Simulation summary

orthorhombic CrAs by SCAN (remark: other calculations of this phase find no net moment) => total spin moment per formula unit 2.94 μB
Y5C3P (space group Pbam) by r2SCAN => total spin moment per formula unit 0.00 μB